{"compound": "Sc2Cr4Ge5", "space_group": "Ibam, #72", "method": "PBE", "unit cell volume [Å³]": 649.0, "number of formula units Z": 4}
{"compound": "dihafnium nitride", "space_group": "Pnnm, #58", "method": "rev-vdW-DF2", "unit cell volume [Å³]": 91.44, "number of formula units Z": 2, "volume per atom [Å³]": 15.24}